DFT results

formula & functional & minimum atom–atom distance between film and substrate [Å] & dipole potential step across the interface [eV] \\
\hline
SiGe (110) with a Mn$_2$Au (001) overlayer & r2SCAN+rVV10 & 2.42 & -0.86 \\